DFT results

compound & symmetry & case & functional & remark & result \\
\hline
O$_6$RuSbSr$_2$ & P2$_1$/c, No. 14 & - & DFT-r2SCAN & - & Néel transition temperature 12 K; mean-field estimate of the ordering temperature 16 K; asymptotic Curie temperature -15 K; magnon bandwidth W 11 meV; maximum magnon velocity v$_{max}$ 6.0 km/s; lowest spin-wave speed c$_{min}$ 3.1 km/s \\
N$_6$Pm$_5$Pr & C2/m, No. 12 & - & DFT-r2SCAN & - & E$_{form}$ -1.64 eV atom⁻¹ \\
AsF$_6$KNi & P3, No. 143 & - & r2SCAN+U & - & As 4p PDOS per atom integrated over occupied states 1.3; mean energy of the filled arsenic 4p states measured from the valence band edge -5.14 eV; F 2p PDOS per atom integrated over occupied states 5.6; mean energy of the filled fluorine 2p states measured from the valence band edge -3.56 eV \\
Co$_3$La$_4$O$_{10}$ & Fmm2, No. 42 & - & DFT-HSE06 & - & calculated electronic band gap 0.00 eV \\
EuLiPSe$_4$ & Ama2, No. 40 & - & vdW-DF2 & in its own antiferromagnetic order & total magnetic moment per atom 0.00 μB per atom \\
CoRh$_4$ & I4/m, No. 87 & - & DFT-PBEsol & - & E$_{form}$ 0.04 eV atom⁻¹ \\
KNaO$_5$SmTa & P4/nmm, No. 129 & $\mathrm{Er_{Na}}$ defect, at the defect's most favorable μ limit & r2SCAN with HSE06 band edges & further charges may be stable & formation energy ΔE$_f$ with the Fermi level at the center of the bandgap -1.53 eV \\
Cu$_4$MgSn & F-43m, No. 216 & - & HSEsol & - & electronic density of states near the Fermi level (within about 0.2 eV) 0.115 states/eV per atom \\